First-principles data

formula; space group; system; theory; result
FeSi2S5; C2221; -; r²SCAN; volume 21 Å³ per atom
Li5PS4Cl2; Amm2; +0.75% strain applied along the [010] axis; TPSS; hole mass (harmonic mean over directions) 1.526 m_e
magnesium silicon nitride; P41212; -; r²SCAN; net moment 0.0 μB per atom
GaTeCl; P1; -; r²SCAN+D4; energy of formation -0.9 eV per atom
ZrSSe; C2/m; sheet, 1 layer; PET-MAD-S 1.6+D3(BJ) (machine-learned potential); cleavage energy 0.3 J/m²
molybdenum triboride; R-3m; -; r²SCAN; "shear modulus 234 GPa; Young's modulus 548 GPa"
Rb2RaSiS4; I-42m; -; HSE; computed band gap 3.8 eV
GaAlSb2; P-4m2; -; PET-OMAD-S (machine-learned potential); "shear modulus (Hill average) 27.56 GPa; Young's modulus (Hill average) 69.33 GPa; elastic constant C11 89.86 GPa; elastic constant C12 17.71 GPa; elastic constant C13 35.46 GPa; elastic constant C33 72.77 GPa"
Tl2Hg3Se3S; P-1; -; r²SCAN+rVV10; volume 27 Å³ per atom
PtCuAl3 intermetallic; P3m1; -; SevenNet-0 (machine-learned potential); lowest optical phonon at the zone centre (negative if imaginary) 86.66 cm⁻¹
potassium palladium chromium fluoride (KPdCrF6); R3; -; r²SCAN+U fit to orders; "magnon bandwidth by the fit to orders 109 meV; Curie-Weiss temperature by the fit to orders 202 K; spin-wave stiffness by the fit to orders 86 meV Å²"
HfZrNb2N4; Cmmm; -; PET-OMat-S (machine-learned potential); lowest optical phonon at the zone centre (negative if imaginary) -47.21 cm⁻¹